DFT results

According to HSE06, Rb4K3F8 (C2/m) has a calculated band gap of 0.00 eV.

At the r2SCAN+rVV10 level, the monoclinic MoO₂(101̄)/orthorhombic BaSiN₂(010) interface shows a shortest distance across of 2.79 Å and an interface dipole of 4.22 eV.

At the r2SCAN + SOC level, n-type conduction in AlSiTe (#166) (remark: The undoped crystal's own electrons and holes change the coefficient by 10 μV/K or more up to 10¹⁸ per cm³ at 900 K, and the second set's often at heavier doping and lower temperature too. Those values hang on the gap, and on giving electrons and holes the same relaxation time. r2SCAN usually makes a gap too narrow. HSE06 gives these bands a gap of 1.44 eV) shows a highest power factor over relaxation time (with a coefficient of at least 100 microvolt per K, 300 K) of 24 ×10¹⁰ W/(m K² s).

According to r2SCAN+U, the potassium barium neptunium oxide KBa₄Np₃O₁₂ (#148) has a calculated least direct gap of 2.01 eV and a calculated band gap with spin-orbit coupling of 1.76 eV.

At the HSE06 level, a randomly substituted solid solution of Sc₀.₂₀₈Y₁.₇₉₂O₃ (#206) shows a calculated band gap with spin-orbit coupling of 5.65 eV and a calculated least direct gap of 5.73 eV.

At the r2SCAN+U level, VLi₂OF₄ (#9) shows a magnetic moment of 0.12 μB/atom.

According to r2SCAN, the Ba-Pt-Al compound BaPt₂Al (#166) has a reflectance (450 nm) of 49 %, a reflectance (550 nm) of 52 %, a reflectance (633 nm) of 56 % and a reflectance (650 nm) of 56 %.

According to r2SCAN, the sodium platinum uranium sulfide NaPtUS₃ (#63) has a mean Bader basin volume (Na) of 10.2 Å³, a mean Bader basin volume (Pt) of 23.0 Å³, a mean Bader basin volume (U) of 18.4 Å³ and a mean Bader basin volume (S) of 26.3 Å³.

At the r2SCAN level, a (101̄0) slab of vanadium iron antimonide VFeSb (#194) (11.3 Å film) shows a density of states within about 0.2 eV of the Fermi level of 0.838 states/eV per atom, a spin polarisation near the Fermi level of -0.92 % and a largest spin moment on one atom of 3.175 μB.

At the DD-r2SCANH with spin-orbit coupling level, Ba2Hf7O16 (R-3) shows a calculated band gap of 6.58 eV.

According to HSE06 + SOC, the silver scandium titanium sulfide Ag₂Sc₂TiS₆ (#162) has a undoped conductivity over relaxation time (600 K) of 5.4e-05 ×10¹⁸ per Ω m s and a undoped conductivity over relaxation time (900 K) of 0.0064 ×10¹⁸ per Ω m s.

According to HSE06, the F_S defect in Ag₂GeTeS₂ (#44) has a transition level above valence band (+1/0) of 0.97 eV and a transition level below conduction band (+1/0) of 0.02 eV.

At the r2SCAN level, La3Mg2SbO9 (P21/c) shows a field gradient Vzz (Sb) of 1.00 ×10²¹ V/m², a field gradient's asymmetry (Sb) of 0.53, a quadrupole coupling size (Sb) of 13.1 MHz and a highest NQR line (Sb) of 3.76 MHz.

According to r2SCAN+rVV10, amorphous Ge₁₅Te₂₉Se₁₆S₄₀ (remark: a learned potential made the glass) has a harmonic heat capacity (100 K) of 0.218 J/(g K), a harmonic heat capacity (150 K) of 0.263 J/(g K), a harmonic heat capacity (200 K) of 0.289 J/(g K), a harmonic heat capacity (250 K) of 0.305 J/(g K), a harmonic heat capacity (300 K) of 0.314 J/(g K) and a harmonic heat capacity (400 K) of 0.325 J/(g K).

According to r2SCAN+rVV10, the palladium rhodium telluride PdRhTe₆ (#148) has an absorption of a small sphere in water (400 to 700 nm) of 12 μm²/μm³ and an absorption of a small sphere in water (700 to 1350 nm) of 3.2 μm²/μm³.

According to HSE06, C17H17NO5 (P-1) has a calculated band gap of 4.08 eV.

According to r2SCAN, AlCdAsS (#160) has a magnetic moment of 0.00 μB/atom.

At the r2SCAN level, the zirconium molybdenum germanide Zr₂Mo₃Ge₄ (#14) shows a calculated band gap of 0.00 eV.

At the r2SCAN with HSE06 band edges level, Ho on Ba's site in BaTi2F10 (C2/c) (in the growth that favours it most) (remark: further charges may be stable) shows a formation energy with Fermi level at valence band top (charge +1) of -3.44 eV and a formation energy with Fermi level at valence band top (charge 0) of 1.03 eV.

At the r2SCAN level, the rubidium actinium rhodium oxide RbAcRhO₃ (#12) shows a volume of 17.7 Å³/atom.

According to r2SCAN, Pd7ZnSb2As2 (I4/mmm) has a field gradient Vzz (Zn) of 0.37 ×10²¹ V/m², a field gradient's asymmetry (Zn) of 0.00, a quadrupole coupling size (Zn) of 1.11 MHz, a highest NQR line (Zn) of 0.332 MHz, a field gradient Vzz (Sb) of -6.86 ×10²¹ V/m² and a field gradient's asymmetry (Sb) of 0.00.

According to r2SCAN+rVV10 with HSE06 band edges, CsSbH₂Cl₈ (#2) (remark: only lower bounds) has a n type limit below conduction band of 0.30 eV.

At the r2SCAN level, CeYPaO6 (Cmmm) shows a density of 7.87 g/cm³, an energy above competing phases of 2 meV/atom and a cohesive energy of 7.42 eV/atom.

According to vdW-DF3-opt1, the Ag_Au defect in Y-Ru-Au compound Y₅Ru₂Au (#69) (1 in 4) has a density of states within about 0.4 eV of the Fermi level of 0.806 states/eV per atom.

According to r2SCAN+rVV10, C₃₁H₃₄Co₃O₆P₃ (#1) has an electron density of states mass of 19 m_e, an effective density of conduction states at 300 K of 2e+21 per cm³, a distance to the next conduction band of 0.57 eV, a hole density of states mass of 16 m_e, an effective density of valence states at 300 K of 1.6e+21 per cm³ and a distance to the next valence band of 0.00 eV.

At the r2SCAN+rVV10 level, C14H10ClN3S2 (P21) shows an energy above hull of 318 meV/atom, a cohesive energy of 5.04 eV/atom and a density of 1.59 g/cm³.

According to r2SCAN, Y5Ta2O12 (C2/m) has a plasma frequency of 1.70 eV, a rms Fermi velocity of 4.87 ×10⁵ m/s, a resistivity times mean free path of 82.5 ×10⁻¹⁶ Ω m², a lowest plasma frequency of 0.03 eV, a highest plasma frequency of 2.88 eV and a resistivity times mean free path along best axis of 28.7 ×10⁻¹⁶ Ω m².

According to r2SCAN, RhSn2 (I4/mcm) (at 600 K) has a cubic forces at classical thermal displacements percent of harmonic of 28, a four phonon percent of heat carrying phonons scattering of 18 and a tunnelling percent of conductivity of 15.

According to HSE06, ZnCa₂Si₂O₇(100) surface (#113) (outermost layer O, subsurface Ca, from the bulk band edges) has a surface ionization energy of 8.34 eV.

At the r2SCAN level, the cerium plutonium nitride Ce₃PuN₆ (#2) shows an effective density of valence states at 300 K of 3.2e+20 per cm³, a distance to the next valence band of its spin of 0.05 eV and a distance to the valence top of the other spin of 0.60 eV.

At the r2SCAN level, a (0001) slab of nickel lead sulfide Ni₃Pb₂S₂ (#166) (outermost layer half a plane of Pb, subsurface S) shows an outer atoms move out from slab middle (Pb) of -0.11 Å.

At the HSE06 level, the tantalum vanadium iodide TaVI₆ (#162) shows a calculated least direct gap of 0.81 eV.